Computed values

As1 Hg1 In1 Se1 in R3m
functional: HSE06 with spin-orbit coupling
Rashba character of the spin texture around the conduction band minimum in HSE06: 100 %
HSE06 single-axis weight of the spin polarisation at the bottom of the conduction band: 50 %
overall proportion of CBM spin polarization along one axis from HSE06: 50 %
valence-band-edge valley splitting calculated with HSE06: 0.000 meV
HSE06+SOC band gap indirectness (E_dir − Eg): 0.00 eV